- BaSr3Pt (space group I4mm): r2SCAN+rVV10 unit-cell volume (10 atoms) 463.3 Å³, volume per atom 46.33 Å³
- Be₂ZnSSe₂ (space group Cmc2₁): PBE0 unit-cell volume (24 atoms) 428.8 Å³
- IrPTe (space group P2₁3): PET-OMat-S (machine-learned potential) unit-cell volume (Z = 4) 225.3 Å³, volume per atom 18.78 Å³
- Ga₂Al₂SnO₈ (space group C2/m): r2SCAN unit-cell volume (26 atoms) 289.5 Å³, volume per atom 11.14 Å³
- Cs₅AuSn₄ (space group P4/n): r2SCAN unit-cell volume 1034 Å³, number of formula units Z 2
- Ta₂Nb₄As₃P₃ (space group Cm): r2SCAN unit-cell volume (Z = 2) 400.5 Å³
- GeSiC2 (space group P3m1): SevenNet-l3i5 (machine-learned potential) unit-cell volume 90.84 Å³, number of atoms in the cell 8
- VNiPt₂ (space group P4/mmm): r2SCAN unit-cell volume (4 atoms) 54.48 Å³
- PdNi₄ (space group C2/m): PBEsol unit-cell volume 113.1 Å³, number of atoms in the cell 10
- MgLaLuO₄ (space group I4mm): PBE unit-cell volume 180.7 Å³, number of formula units Z 2
- Mo₂Zr₂TiN₅ (space group R-3m): SCAN unit-cell volume (hexagonal axes, Z = 3) 320.8 Å³
- KBaPt2 (space group Pmmn): PBE unit-cell volume (8 atoms) 252.9 Å³, volume per atom 31.61 Å³
- BiSc₂Se₅ (space group C2/m): r2SCAN+rVV10 unit-cell volume (32 atoms) 836.5 Å³, volume per atom 26.14 Å³
- CaTiCl6 (space group R-3m): WC (remark: doubtful: it relaxed to a cell whose proportions differ from the given one's by over 8%) unit-cell volume (hexagonal axes) 770.5 Å³, number of atoms in the cell 24
- Mo₄S₇Te (space group P3m1): rVV10 unit-cell volume 232.9 Å³, number of atoms in the cell 12
- YZr₂Rh (space group P4mm): MACE-MPA-0 (machine-learned potential) unit-cell volume 89.31 Å³, number of atoms in the cell 4
- Co₆Pd (space group P-3m1): EAM (force field) unit-cell volume (Z = 2) 164.9 Å³
- Fe₂CoPt₂Ni₃ (space group Pmm2): EAM (force field) unit-cell volume 93.99 Å³, number of atoms in the cell 8
- Sn₂Sc₂Se₅ (space group Cm): PBE unit-cell volume 477.7 Å³, number of formula units Z 2, volume per atom 26.54 Å³
- iron sesquioxide (Fe₂O₃) (space group Ia-3): MACE-MPA-0 (machine-learned potential) unit-cell volume 899.4 Å³, number of atoms in the cell 80, volume per atom 11.24 Å³
- bismuth triselenide (Bi₂Se₃) (space group Pccn): r2SCAN unit-cell volume 658.3 Å³, number of formula units Z 4, volume per atom 32.91 Å³
- tin(II) sulfide (SnS) (space group P4₂/mmc): PET-MAD-S 1.6 (machine-learned potential) unit-cell volume 105.4 Å³, number of formula units Z 2
- cubic aluminium phosphide: PBEsol unit-cell volume (Z = 4) 163.7 Å³
- CuAlTe2 (space group I-42d): LDA unit-cell volume 416.2 Å³, number of formula units Z 4
- Sc2Rh3Au3 (space group Pmmm): r2SCAN unit-cell volume 128.7 Å³, number of formula units Z 1
- Ti₃O₂ (space group R-3c): MACE-MPA-0 (machine-learned potential) unit-cell volume (hexagonal axes, 30 atoms) 335.7 Å³
- BaSnF6 (space group Fm-3m): PBEsol unit-cell volume (Z = 4) 748.4 Å³
- NaCoTaO₄ (space group Pc): r2SCAN+U unit-cell volume (Z = 6) 501.1 Å³, volume per atom 11.93 Å³
- Co₂TiIn (space group P6₃/mmc): r2SCAN unit-cell volume 119.4 Å³, number of atoms in the cell 8
- CdZn₃Se₃Te (space group R3m): r2SCAN unit-cell volume (hexagonal axes, 24 atoms) 615.3 Å³
- AgSbCl₂I₂ (space group P3m1): PBE+D3(BJ) unit-cell volume (Z = 1) 173.1 Å³
- MgZnSn₂P₄O₁₆ (space group C2/m): r2SCAN unit-cell volume 549.3 Å³, number of formula units Z 2